Computed values

Ca4MgZn in F-43m, no. 216
functional: r2SCAN
total spin moment: 0.09 μB per formula unit